Simulation summary

- CaCl12Mg5 [C2/m]: r²SCAN+rVV10 me* along a 0.37 mₑ, electron m* (∥ b) 0.37 mₑ, conduction-band effective mass normal to the (001) plane 0.50 mₑ
- RbBaBr3 [Pnma]: r²SCAN+rVV10 electron m* (∥ b) 0.57 mₑ, me* along a 0.66 mₑ, electron effective mass along c 0.86 mₑ